We ran r2SCAN with HSE06 band edges on antisite Zn on the vanadium sublattice (Zn_V) in brannerite-type ZnV₂O₆ (under the most favorable growth conditions for the defect) (remark: further charges may be stable) and found that its formation energy with Fermi level at valence band top (charge +1) is 3.78 eV, its formation energy with Fermi level at valence band top (charge 0) is 4.26 eV, its formation energy with Fermi level at valence band top (charge -1) is 6.42 eV, its formation energy with Fermi level at valence band top (charge -2) is 8.46 eV and its formation energy with Fermi level at valence band top (charge -3) is 10.53 eV.
When N vacancy in LiSi2N3 [Cmc21] (site 4a at 0 0.23 0.57, in the growth that favours it most) is calculated with r2SCAN with HSE06 band edges (remark: further charges may be stable), the formation energy with Fermi level at valence band top (charge +3) is -1.66 eV, the formation energy with Fermi level at valence band top (charge +2) is -1.32 eV, the formation energy with Fermi level at valence band top (charge +1) is -1.06 eV, the formation energy with Fermi level at valence band top (charge 0) is 2.86 eV, the formation energy with Fermi level at valence band top (charge -1) is 7.34 eV and the formation energy with Fermi level at valence band top (charge -2) is 12.87 eV.
When interstitial H in 3R-MoSeS [R3m] (in the growth that favours it most) is calculated with r2SCAN+rVV10 with HSE06 band edges (remark: further charges may be stable), the formation energy with Fermi level at valence band top (charge +1) is 1.18 eV and the formation energy with Fermi level at valence band top (charge 0) is 2.13 eV.
We ran r2SCAN with HSE06 band edges on a Te atom occupying an As lattice site (Te_As) in zinc blende GaAs [F-43m, No. 216] (under the most favorable growth conditions for the defect) (remark: further charges may be stable) and found that its formation energy with Fermi level at valence band top (charge +1) is -0.20 eV and its formation energy with Fermi level at valence band top (charge 0) is 1.14 eV.
We ran r2SCAN with HSE06 band edges on a Mn interstitial defect (Mnᵢ) in baddeleyite-type HfO₂ (under the most favorable growth conditions for the defect) (remark: further charges may be stable) and found that its formation energy with Fermi level at valence band top (charge +4) is -6.91 eV, its formation energy with Fermi level at valence band top (charge +3) is -6.43 eV, its formation energy with Fermi level at valence band top (charge +2) is -4.28 eV, its formation energy with Fermi level at valence band top (charge +1) is -0.36 eV, its formation energy with Fermi level at valence band top (charge 0) is 4.35 eV and its formation energy with Fermi level at valence band top (charge -1) is 8.97 eV.
We ran r2SCAN with HSE06 band edges on F on S's site in Er3CuSnS7 [P63] (site 6c at 0.12 0.26 0.59, in the growth that favours it most) and found that its formation energy with Fermi level at valence band top (charge +1) is 0.14 eV and its formation energy with Fermi level at valence band top (charge -1) is 4.03 eV.
When a N atom occupying an O lattice site (N_O) in triclinic BiNbO₄ (2i site, fractional coordinates 0.42, 0.45, 0.23, growth regime where this defect forms most readily) is calculated with r2SCAN with HSE06 band edges, the formation energy with Fermi level at valence band top (charge +2) is 1.10 eV, the formation energy with Fermi level at valence band top (charge 0) is 3.57 eV and the formation energy with Fermi level at valence band top (charge -1) is 4.55 eV.
When Ti on Al's site in SrAl4O7 [C2/c] (site 8f at 0.17 0.09 0.79, in the growth that favours it most) is calculated with r2SCAN with HSE06 band edges, the formation energy with Fermi level at valence band top (charge +1) is -2.73 eV and the formation energy with Fermi level at valence band top (charge -1) is 7.24 eV.
When a F atom occupying an O lattice site (F_O) in Ba1 In2 O4 [P2₁/m, No. 11] (2e position (0.04, 0.25, 0.69), grown under conditions most conducive to this defect) is calculated with r2SCAN with HSE06 band edges, the formation energy with Fermi level at valence band top (charge +1) is -2.01 eV, the formation energy with Fermi level at valence band top (charge 0) is 1.66 eV and the formation energy with Fermi level at valence band top (charge -1) is 5.38 eV.
We ran r2SCAN with HSE06 band edges on a vacant O site (Va_O) in rutile GeO₂ [P4₂/mnm, No. 136] (under the most favorable growth conditions for the defect) (remark: further charges may be stable) and found that its formation energy with Fermi level at valence band top (charge +2) is -2.64 eV, its formation energy with Fermi level at valence band top (charge +1) is -0.13 eV and its formation energy with Fermi level at valence band top (charge 0) is 2.31 eV.
We ran r2SCAN with HSE06 band edges on a Cl atom occupying an O lattice site (Cl_O) in Al1 Ge1 O3 [P-31m, No. 162] (under the most favorable growth conditions for the defect) (remark: further charges may be stable) and found that its formation energy with Fermi level at valence band top (charge 0) is 2.96 eV and its formation energy with Fermi level at valence band top (charge -1) is 6.46 eV.
We ran r2SCAN with HSE06 band edges on a Sn atom occupying a Bi lattice site (Sn_Bi) in Bi7 O18 Ta3 [P1, No. 1] (1a position (0.9, 0.7, 0.41), optimal growth conditions for forming this defect) and found that its formation energy with Fermi level at valence band top (charge +1) is 0.05 eV, its formation energy with Fermi level at valence band top (charge 0) is 2.03 eV and its formation energy with Fermi level at valence band top (charge -1) is 3.38 eV.